{"compound": "TiIrSbO6", "space_group": "P42nm", "method": "r²SCAN", "unit cell volume [Å³]": 198.9, "number of formula units Z": 2}
{"compound": "Cs3RbSe2", "space_group": "I-42d", "method": "r²SCAN", "unit cell volume [Å³]": 1164, "number of formula units Z": 4}
{"compound": "LiVRhIn", "space_group": "F-43m", "method": "r²SCAN", "unit cell volume (16 atoms) [Å³]": 234.7}
{"compound": "CeNdS2", "space_group": "R-3m", "method": "r²SCAN+rVV10", "unit cell volume (hexagonal axes) [Å³]": 285.5, "number of atoms in the cell": 12}
{"compound": "Sn3N4", "space_group": "Pnma", "method": "r²SCAN", "unit cell volume [Å³]": 356.9, "number of atoms in the cell": 28}
{"compound": "Cs2PaBr5Cl", "space_group": "I4mm", "method": "r²SCAN+rVV10", "unit cell volume (18 atoms) [Å³]": 660.6}
{"compound": "Sn5C3", "space_group": "P-43m", "method": "PET-MAD-S 1.6 (machine-learned potential)", "unit cell volume [Å³]": 161.5, "number of formula units Z": 1}
{"compound": "HgCd3S3Se", "space_group": "P3m1", "method": "PET-OMat-S (machine-learned potential)", "unit cell volume [Å³]": 218.3, "number of atoms in the cell": 8, "volume per atom [Å³]": 27.28}